Calculated properties

r²SCAN+rVV10 run on Ta4BC3 (space group Cmcm) finished: net moment per formula unit = 0.00 μB
r²SCAN run on aluminum tin niobium oxide (AlSnNbO₆) (space group P4₂nm, #102) finished: net magnetic moment = 0.00 μB per formula unit
PBE+U run on scandium nickel oxide (ScNiO₃) (space group Pnma, #62) (remark: another spin order may be lower) finished: total spin moment per formula unit = 3.0 μB
GGA-PBEsol run on PdNi2CoIn2 (space group Cmmm) (remark: another spin order may be lower) finished: magnetic moment per formula unit = 2.73 μB